DFT results

## RbTl3Ce2S6 in C2/m
r2SCAN+rVV10 results
energy of formation: -1.36 eV per atom

## GeTa2O6 in Cc, antisite tantalum on the germanium sublattice (Ta(Ge))
DFT-HSE06 results
transition level above valence band (+3/+2): 1.78 eV
transition level below conduction band (+3/+2): 1.52 eV
transition level above valence band (+2/0): 2.54 eV
transition level below conduction band (+2/0): 0.76 eV
transition level above valence band (0/-1): 2.88 eV
transition level below conduction band (0/-1): 0.42 eV